| formula | symmetry | theory | result |
|---|---|---|---|
| CsMnI₃ (cesium manganese iodide) | P6₃/mmc, no. 194 | CHGNet 0.3.0 (machine-learned potential) | unit cell volume (Z = 2) 424.2 Å³; volume per atom 42.42 Å³ |
| Ga₄Bi₄Se₈TeS₃ | Pm, no. 6 | rev-vdW-DF2 | cell volume 544.3 Å³; number of formula units Z 1 |
| BiSb₃O₈ | C2, no. 5 | PBEsol | unit-cell volume 309.8 Å³; number of formula units Z 2 |
| PdNi₄La₂Si₃ | P4̄m2, no. 115 | r2SCAN | volume of the unit cell 164.1 Å³; number of formula units Z 1 |
| PbSr₃S | Pm3̄m, no. 221 | r2SCAN | volume of the unit cell (5 atoms) 182.3 Å³ |
| zinc-blende mercuric telluride | - | Stillinger-Weber (force field) | unit cell volume (8 atoms) 269.6 Å³; volume per atom 33.70 Å³ |
| MoP₂O₇ | P2₁, no. 4 | r2SCAN | cell volume (Z = 2) 275.8 Å³ |
| Sc₅Se₈ | C2/m, no. 12 | r2SCAN | unit-cell volume 647.1 Å³; number of atoms in the cell 26; volume per atom 24.89 Å³ |
| YBrF₂ | R3̄m, no. 166 | r2SCAN+rVV10 | volume of the unit cell (hexagonal axes, Z = 6) 418.3 Å³ |
| CuRhIr₂ | I4̄m2, no. 119 | PBEsol | conventional cell volume (Z = 2) 106.4 Å³ |
| Ti4Fe3Pd | P4/mmm | r2SCAN | conventional cell volume (Z = 1) 112.4 Å³ |
| Sr2LaFe3O9 | P-3m1 | PBEsol | unit-cell volume 164.4 Å³; number of formula units Z 1 |
| SrMg3O4 | Pm-3m | PBE+D3(BJ) | conventional cell volume 95.22 Å³; number of atoms in the cell 8; volume per atom 11.90 Å³ |
| BiAg₃Rb₂CsSb | R3m, no. 160 | r2SCAN | unit cell volume (hexagonal axes, 24 atoms) 852.7 Å³; volume per atom 35.53 Å³ |
| Zr₂MgSc | P4mm, no. 99 | r2SCAN | unit cell volume (Z = 1) 93.36 Å³ |
| Bi₄Se₃Te₃ | C2, no. 5 | PBEsol | volume of the conventional unit cell 613.1 Å³; number of formula units Z 2; volume per atom 30.65 Å³ |
| hawleyite (cadmium(II) sulfide) | - | r2SCAN | conventional cell volume 203.1 Å³; number of formula units Z 4; volume per atom 25.39 Å³ |
| CuIrHf₂ | Fm3̄m, no. 225 | r2SCAN | cell volume (Z = 4) 274.2 Å³ |
| Co₃Te₄ | C2/m, no. 12 | r2SCAN | cell volume V (Z = 2) 285.5 Å³ |
| MoTiNb₂ | Fm3̄m, no. 225 | SevenNet-0 (machine-learned potential) | cell volume V 275.0 Å³; number of atoms in the cell 16 |
| PtWO₄ | Cmmm, no. 65 | PBEsol | unit cell volume 135.3 Å³; number of formula units Z 2; volume per atom 11.27 Å³ |
| NaBC | P6₃/mmc, no. 194 | HSE06 | unit-cell volume 56.64 Å³; number of atoms in the cell 6 |
| PdZnCl₅ | C2/c, no. 15 | r2SCAN | conventional cell volume (28 atoms) 654.6 Å³; volume per atom 23.38 Å³ |
| Al₂ZnZr | P4/mmm, no. 123 | HSE06 | conventional cell volume 67.29 Å³; number of formula units Z 1 |
| double perovskite strontium copper tungstate | - | PBEsol | volume of the conventional unit cell 246.2 Å³; number of formula units Z 2 |
| KThNbO5 | P4/nmm | r2SCAN | volume of the unit cell (16 atoms) 281.4 Å³ |
| Ga₂AlLi₃O₆ | C2/m, no. 12 | PBEsol | conventional cell volume 206.6 Å³; number of formula units Z 2 |
| LaTaO4 | Cmc21 | PET-MAD-S 1.6 (machine-learned potential) | volume of the conventional unit cell (Z = 4) 326.8 Å³ |
| Ga₄Se₃S₃ | P1, no. 1 | PET-MAD-S 1.6+D3(BJ) (machine-learned potential) | cell volume V 227.6 Å³; number of formula units Z 1 |
| Cu8LiZn5 | C2/m | r2SCAN | unit cell volume 341.9 Å³; number of formula units Z 2; volume per atom 12.21 Å³ |
| TiNiLi₄O₆ | C2, no. 5 | r2SCAN+U | cell volume (Z = 2) 201.4 Å³; volume per atom 8.390 Å³ |
| GaCo₇Lu₄ | R3̄m, no. 166 | r2SCAN | unit cell volume (hexagonal axes, Z = 3) 545.0 Å³ |